Computed values

## Y2NO (space group R-3m)
LDA results
unit cell volume (hexagonal axes, 12 atoms): 162.4 Å³

## Hf2SrBaO6 (space group P4/mmm)
GGA-PBEsol results
unit cell volume: 140.4 Å³
number of atoms in the cell: 10

## CuSr2O2Br2 (space group I4/mmm)
LDA results
volume of the conventional unit cell: 254.9 Å³
number of formula units Z: 2
volume per atom: 18.21 Å³

## Sr3As2P (space group P-62m)
r2SCAN+rVV10 results
unit-cell volume (12 atoms): 356.0 Å³
volume per atom: 29.67 Å³

## MgZrPtZn (space group F-43m)
r²SCAN results
volume of the unit cell (16 atoms): 274.9 Å³

## BiSbSe2Te (space group R3m)
LDA results
conventional cell volume (hexagonal axes): 417.4 Å³
number of formula units Z: 3

## CrFe3P4 (space group Pm)
r²SCAN results
unit cell volume (8 atoms): 93.52 Å³
volume per atom: 11.69 Å³

## GaRhPu (space group P-62m)
SevenNet-0 (machine-learned potential) results
remark: not the ground state; doubtful: it relaxed to a cell whose proportions differ from the given one's by over 8%
conventional cell volume: 166.3 Å³
number of atoms in the cell: 9

## In2Zn2O5 (space group R3m)
r2SCAN+D3(BJ)-ATM results
unit cell volume (hexagonal axes, Z = 3): 346.0 Å³
volume per atom: 12.82 Å³

## Heusler SnCo2Sc
GGA-PBEsol results
volume of the conventional unit cell (Z = 4): 228.9 Å³

## Al4SbPAs2 (space group Pm)
GGA-PBEsol results
cell volume V: 189.7 Å³
number of atoms in the cell: 8

## MoWSi4 (space group C2/m)
GGA-PBEsol results
unit cell volume: 160.0 Å³
number of formula units Z: 2

## Rb3Ac3NpS8 (space group R-3m)
r2SCAN+rVV10 results
unit cell volume (hexagonal axes): 1509 Å³
number of atoms in the cell: 45

## BaSr3Ca2O6 (space group C2/m)
GGA-PBEsol results
cell volume V: 393.9 Å³
number of formula units Z: 2

## cesium tetrafluoromanganate(II) (space group I4/mmm)
LDA results
remark: not the ground state
unit cell volume: 251.7 Å³
number of formula units Z: 2

## NaCa4SnSi2 (space group I4/mcm)
r²SCAN results
conventional cell volume (32 atoms): 909.1 Å³

## C15 Zn2Hf
r²SCAN results
unit cell volume: 387.3 Å³
number of atoms in the cell: 24
volume per atom: 16.14 Å³

## PdTi2 (space group Fmmm)
GGA-PBEsol results
volume of the conventional unit cell: 186.5 Å³
number of formula units Z: 4
volume per atom: 15.55 Å³

## SnAu2Sc (space group R-3m)
MACE-MPA-0 (machine-learned potential) results
conventional cell volume (hexagonal axes, 12 atoms): 243.9 Å³

## Sn2TeSe (space group P4/mmm)
GGA-PBEsol results
conventional cell volume: 114.6 Å³
number of formula units Z: 1

## rutile germania
GGA-PBE results
unit cell volume (6 atoms): 58.50 Å³
volume per atom: 9.750 Å³

## TiCdCu2S4 (space group I-42m)
r²SCAN results
cell volume: 321.2 Å³
number of formula units Z: 2

## ZnCuSrGe2 (space group P4/nmm)
r2SCAN+SOC results
volume of the unit cell: 194.0 Å³
number of formula units Z: 2

## Co2TiZrGe2 (space group Pmn21)
GGA-PBEsol results
unit cell volume (12 atoms): 171.0 Å³
volume per atom: 14.25 Å³